Simulation summary

HSE06 predicts that a Zr(Li) center in ferroelectric lithium metaniobate in R3c has an emission bandwidth at 300 K for hole capture by a center of charge +2 of 0.52 eV.
r2SCAN with HSE06 band edges predicts that an Al(Sc) center in scandium orthoaluminate perovskite (remark: further charges may be stable) has an emission bandwidth at 300 K for electron capture by a center of charge +1 of 0.81 eV.
r2SCAN with HSE06 band edges gives N on S's site in La3CuSiS7 in P63 (site 6c at 0.12 0.59 0.28) an emission bandwidth at 300 K for electron capture by a center of charge 0 of 0.33 eV.
HSE06 predicts that a Cd(P) center in chalcopyrite cadmium silicon diphosphide (remark: further charges may be stable) has an emission bandwidth at 300 K for hole capture by a center of charge 0 of 0.28 eV.
r2SCAN with HSE06 band edges gives a V(O) center in PtIn6Ge2O9 in Fm-3m (site 4b at 0.5 0.5 0.5) (remark: further charges may be stable) an emission bandwidth at 300 K for hole capture by a center of charge +1 of 0.42 eV.
r2SCAN with HSE06 band edges predicts that an Al(Ti) center in Ti3Sn7O20 in Cmmm (site 2a at 0 0 0) (remark: further charges may be stable) has an emission bandwidth at 300 K for electron capture by a center of charge 0 of 0.66 eV.
r2SCAN+rVV10 with HSE06 band edges gives a F(S) center in Mo2Se3S in P3m1 an emission bandwidth at 300 K for electron capture by a center of charge +1 of 0.27 eV.
r2SCAN with HSE06 band edges gives a Nd(Sr) center in SrMgSbF in P4/nmm (remark: further charges may be stable) an emission bandwidth at 300 K for hole capture by a center of charge 0 of 0.32 eV.
r2SCAN with HSE06 band edges gives a Cu(Zn) center in hexagonal zinc monosulfide (remark: further charges may be stable) an emission bandwidth at 300 K for electron capture by a center of charge 0 of 0.27 eV.
r2SCAN with HSE06 band edges predicts that an O(i) center in strontium tin oxide in Cmcm (remark: further charges may be stable) has an emission bandwidth at 300 K for electron capture by a center of charge +1 of 0.59 eV.
r2SCAN with HSE06 band edges gives a F(O) center in polar orthorhombic hafnium(IV) oxide in Pca2_1 (site 4a at 0.13 0.43 0.36) an emission bandwidth at 300 K for hole capture by a center of charge 0 of 0.65 eV.
HSE06 predicts that a V(Zn) center in gahnite (zinc aluminate) has an emission bandwidth at 300 K for electron capture by a center of charge -1 of 0.79 eV.
r2SCAN with HSE06 band edges predicts that a Sb(Cd) center in K3Cd2SbO6 in C2/m (remark: further charges may be stable) has an emission bandwidth at 300 K for hole capture by a center of charge +1 of 0.62 eV.
HSE06 predicts that a Te(i) center in zinc telluride in F-43m has an emission bandwidth at 300 K for electron capture by a center of charge +1 of 0.23 eV.
r2SCAN with HSE06 band edges gives an O(N) center in Y(CN2)F in P2_1/m (site 2e at 0.56 0.25 0.78) an emission bandwidth at 300 K for hole capture by a center of charge -1 of 0.92 eV.
r2SCAN with HSE06 band edges predicts that F vacancy in La2NBr2F in Ibam has an emission bandwidth at 300 K for hole capture by a center of charge 0 of 0.48 eV.